Crystal  Symmetry  Method  Result
Ca2LaBi5  I4/mmm, No. 139  r²SCAN+rVV10  reflectance (450 nm) 49 %; reflectance (550 nm) 50 %; reflectance (633 nm) 57 %; reflectance (650 nm) 59 %
MgNb2S4  Pnnm, No. 58  r2SCAN  rms displacement along one axis at 0 K (Mg) 0.056 Å; rms displacement along one axis at 0 K (Nb) 0.032 Å; rms displacement along one axis at 0 K (S) 0.045 Å
Ti2PtCuGa2  P-6m2  r2SCAN  plasma frequency 3.74 eV; rms Fermi velocity 4.50 ×10⁵ m/s; resistivity times mean free path 16.6 ×10⁻¹⁶ Ω m²; lowest plasma frequency 3.01 eV; highest plasma frequency 4.88 eV; resistivity times mean free path along best axis 10.4 ×10⁻¹⁶ Ω m²
Ca6FeN5  P6_3/mcm, No. 193  r2SCAN  rms displacement along one axis at 298 K (Ca) 0.090 Å; rms displacement along one axis at 298 K (Fe) 0.076 Å; rms displacement along one axis at 298 K (N) 0.099 Å